First-principles data

hexagonal Hf2PbC (hafnium lead carbide) (P63/mmc); HSE06; conventional cell volume (Z = 2): 143.0 Å³
monoclinic Be2(PO4)F (Cc); r²SCAN; conventional cell volume: 323.8 Å³; number of atoms in the cell: 32
tetragonal BaPt2Zn4 (I4/mmm); PBEsol; conventional cell volume: 238.7 Å³; number of atoms in the cell: 14
orthorhombic RuGeO4 (Cmmm); PBEsol; conventional cell volume (12 atoms): 120.0 Å³; volume per atom: 10.00 Å³
hexagonal AgScO2 (P63/mmc); r²SCAN; conventional cell volume (8 atoms): 110.2 Å³
orthorhombic CsSmMnSe3 (Cmcm); r2SCAN+rVV10; conventional cell volume (24 atoms): 744.7 Å³
post-aragonite strontium carbonate; r²SCAN; conventional cell volume: 116.3 Å³; number of atoms in the cell: 10
hexagonal ordered TiSi0.5Ge0.5 (P-6m2); PBEsol; conventional cell volume: 67.71 Å³; number of atoms in the cell: 4
monoclinic C10H17Br2N3 (P21); r2SCAN+rVV10; conventional cell volume (Z = 2): 633.6 Å³
D022 MoNi3 (I4/mmm); PBEsol; conventional cell volume (Z = 2): 91.55 Å³
cubic YSn3; r²SCAN; conventional cell volume (4 atoms): 103.6 Å³
CuH (P63mc); PBEsol; conventional cell volume: 30.80 Å³; number of formula units Z: 2; volume per atom: 7.700 Å³
Pt5Zn (P4/mmm); r²SCAN; conventional cell volume (6 atoms): 89.54 Å³
SnSi3 (P-4m2); PBEsol; conventional cell volume: 92.94 Å³; number of atoms in the cell: 4
rhombohedral Ti4NbC3N2 (R-3m); r²SCAN; conventional cell volume (hexagonal axes): 303.3 Å³; number of formula units Z: 3
tetragonal TaCo2 (I41/amd); EAM (force field); conventional cell volume (24 atoms): 307.5 Å³; volume per atom: 12.81 Å³
triclinic PdNiCuIn (P-1); HSE06; conventional cell volume: 57.16 Å³; number of formula units Z: 1
orthorhombic ordered Ba0.5Sr0.5GaH5 (Imm2); SevenNet-l3i5 (machine-learned potential); conventional cell volume: 373.2 Å³; number of atoms in the cell: 28
LaPbSOCl (Pm); r²SCAN; conventional cell volume: 262.5 Å³; number of atoms in the cell: 10
Mo3Co3Ru2 (Pmm2); PBEsol; conventional cell volume: 105.5 Å³; number of formula units Z: 1
C40 VSi2 (P6422); MACE-MPA-0 (a learned potential that was trained on PBE), at its own relaxed structure and not DFT's; conventional cell volume: 113.6 Å³; number of formula units Z: 3
monoclinic Al5GaPAs2Sb3 (Cm); r²SCAN; conventional cell volume: 613.0 Å³; number of atoms in the cell: 24
chalcopyrite ZnSnAs2 (I-42d); PET-OMat-S+D3(BJ) (machine-learned potential); conventional cell volume (Z = 4): 404.4 Å³
rhombohedral MgSiO3 (magnesium metasilicate) (R32); LDA; conventional cell volume (hexagonal axes): 254.1 Å³; number of formula units Z: 6
RuNiGe2 (P21); MACE-MPA-0 (machine-learned potential); conventional cell volume: 109.4 Å³; number of formula units Z: 2
monoclinic Zr6AlGa2N3 (C2/m); HSE06; conventional cell volume: 385.2 Å³; number of formula units Z: 2
monoclinic Sr2IrRhO8 (C2); r²SCAN; conventional cell volume (24 atoms): 353.9 Å³
BaCaRu2O6 (Imm2); SevenNet-0 (machine-learned potential); conventional cell volume: 254.5 Å³; number of formula units Z: 2; volume per atom: 12.72 Å³
rhombohedral K4FeOsRu2O12 (R3m); PET-OMat-S (machine-learned potential); conventional cell volume (hexagonal axes): 733.1 Å³; number of atoms in the cell: 60
BaZn(CN2)2 (Pbca); r2SCAN+rVV10; conventional cell volume (Z = 8): 955.5 Å³
trigonal MnCu4In3 (P3m1); PBEsol; conventional cell volume (8 atoms): 131.9 Å³; volume per atom: 16.48 Å³
SrBiAsS6 (P312); PBEsol; conventional cell volume: 227.1 Å³; number of formula units Z: 1